Be$_2$GeSiN$_4$ [I$\bar{4}$]
functional: r²SCAN
vibrational entropy (50 K): 0.8 J/(mol K)
vibrational entropy (100 K): 7.2 J/(mol K)
vibrational entropy (200 K): 34.4 J/(mol K)
vibrational entropy (298 K): 68.8 J/(mol K)
vibrational entropy (600 K): 167.2 J/(mol K)
vibrational entropy (1000 K): 257.6 J/(mol K)

VSn$_3$Se$_8$ [P$\bar{3}$m1], (0001) biaxial strain, ε = -2.25%
functional: PBEsol+DMFT
electronic heat capacity coefficient γ: 44.39 mJ/(mol K²)

PrBi2O4I [P4/mmm]
functional: r²SCAN
vibrational entropy (50 K): 33.6 J/(mol K)
vibrational entropy (100 K): 88.0 J/(mol K)
vibrational entropy (200 K): 175.2 J/(mol K)
vibrational entropy (298 K): 240.8 J/(mol K)
vibrational entropy (600 K): 369.6 J/(mol K)
vibrational entropy (1000 K): 469.6 J/(mol K)

CoSn with zinc occupying 5 out of 12 cobalt sites
functional: r²SCAN
remark: it fails the test of stability
volume change on forming from the elements: -5.37 %
heat of formation: 0.0478 eV/atom
energy above competing phases: 0.072 eV/atom